K3Ti2Cl9 (Cmc21); r²SCAN+U+rVV10; magnetic moment: 0.00 μB/formula unit
Au2TeO6 (P21/c); r²SCAN+D4; magnetic moment: 0.00 μB per formula unit